Computed values

DFT (r2SCAN) predicts that Ta4SnB3 in P63/mmc, #194 has a 5d-projected electron count per Ta site in the occupied bands of 3.9, a barycentre of the filled part of the Ta 5d band referenced to the Fermi energy of -3.33 eV, a 5s-projected electron count per Sn site in the occupied bands of 1.4, a barycentre of the filled part of the Sn 5s band referenced to the Fermi energy of -8.22 eV, a 5p-projected electron count per Sn site in the occupied bands of 2.7 and a barycentre of the filled part of the Sn 5p band referenced to the Fermi energy of -3.93 eV.
r2SCAN+U gives Ce2BrCl5 in Pm, #6 a magnetization M of 0.25 Bohr magnetons per atom.
DFT (r2SCAN) gives CeVOTe2 in C2/m a magnitude of the Ce spin magnetic moment with spin-orbit coupling of 0.79 Bohr magnetons and a net spin moment with SOC of 3.17 μB per formula unit.
DFT (r2SCAN) gives Ti4Mo2C3S3 in C2/c, #15 an average Ti Bader charge of 1.65 e, an average Mo Bader charge of 1.21 e, an average C Bader charge of -1.80 e and an average S Bader charge of -1.20 e.
DFT (r2SCAN) gives Pt7AlSi2 in I4/mmm, #139 an absorptive part of the interband relative permittivity at 0.5 eV of 53, an absorptive part of the interband relative permittivity at 0.75 eV of 64, an absorptive part of the interband relative permittivity at 1 eV of 32, an absorptive part of the interband relative permittivity at 1.25 eV of 27, an absorptive part of the interband relative permittivity at 1.5 eV of 38 and an absorptive part of the interband relative permittivity at 2 eV of 26.
r2SCAN+U predicts that Mg6CoMnO8 in P4/mmm, #123 (at 300 K) has a median phonon mean free path for heat conduction of 130 nm, a median group velocity of heat-carrying phonons of 5.2 km/s and a median heat-carrier lifetime of 26 ps.
r2SCAN-L gives AlB2P2As in I-4m2, #119 (+2% biaxial strain in the (001) plane, other dimensions held) an energy relative to the unstrained structure of 9.887 meV/atom and a ⟨σ∥⟩ (tension positive) of 5.208 GPa.
r2SCAN+rVV10 predicts that InAsSe in Pnma, #62 has an electron effective mass along [010] of 0.12 m0, an electron effective mass along [001] of 0.20 m0 and an effective mass of electrons along the crystallographic a axis of 0.78 m0.